First-principles data

Cu2La3Pt4 [C2/m, #12] was studied in r2SCAN meta-GGA, where its C44 equals 17.0 GPa, its C55 equals 33.2 GPa, its C66 equals 16.0 GPa, its C15 equals -12.2 GPa, its C25 equals -32.8 GPa and its C35 equals -12.7 GPa.

Ca2FeO6V [P21/c, #14] was studied in r2SCAN+U, where its C44 equals 117 GPa, its C55 equals 104 GPa, its C66 equals 91.2 GPa, its C15 equals 1.1 GPa, its C25 equals -2.7 GPa and its C35 equals 5.0 GPa.

Bi2Cu2LaO4Te2 [I4/mmm, #139] was studied in r2SCAN+rVV10, where its C11 equals 135 GPa, its C12 equals 66.1 GPa, its C13 equals 36.6 GPa, its C33 equals 79.7 GPa, its C44 equals 27.8 GPa and its C66 equals 50.6 GPa.

Cl2FTb [C2/c, #15] was studied in r2SCAN meta-GGA, where its C44 equals 45.5 GPa, its C55 equals 21.4 GPa, its C66 equals 35.6 GPa, its C15 equals 10.8 GPa, its C25 equals -14.5 GPa and its C35 equals -7.2 GPa.

Within r2SCAN+U, M-type hexaferrite BaFe12O19 is found to have a C11 of 318 GPa, a C12 of 146 GPa, a C13 of 112 GPa, a C33 of 271 GPa and a C44 of 72.5 GPa.

Within r2SCAN+rVV10 and r2SCAN, Ag2InAlTe4 [I-4] is found to have a C11 of 60.4 GPa, a C12 of 40.1 GPa, a C13 of 41.4 GPa, a C33 of 57.5 GPa, a C44 of 20.6 GPa and a C66 of 20.9 GPa.

CaCe2K3O6 [C2/m, #12] was studied in r2SCAN+U, where its C11 equals 166 GPa, its C12 equals 59.6 GPa, its C13 equals 35.0 GPa, its C22 equals 166 GPa, its C23 equals 35.3 GPa and its C33 equals 118 GPa.

Within r2SCAN meta-GGA, O9SrV3 [C2221, #20] is found to have a C44 of 5.7 GPa, a C55 of 11.8 GPa and a C66 of 4.8 GPa.

Within r2SCAN meta-GGA, C2F5LaN4Sr3 [Cm, #8] is found to have a C46 of 0.6 GPa.

Within r2SCAN+U, BaVO3 [P1] is found to have a C45 of 0.3 GPa, a C46 of -0.7 GPa and a C56 of 2.5 GPa.

V6ZnAl5 [Immm] was studied in r2SCAN meta-GGA, where its C11 equals 189 GPa, its C12 equals 65.3 GPa, its C13 equals 64.9 GPa, its C22 equals 221 GPa, its C23 equals 108 GPa and its C33 equals 174 GPa.

CaLa2O6Sn [R-3, #148] was studied in r2SCAN meta-GGA, where its C11 equals 223 GPa, its C12 equals 97.9 GPa, its C13 equals 51.4 GPa, its C33 equals 173 GPa, its C44 equals 47.7 GPa and its C14 equals -4.3 GPa.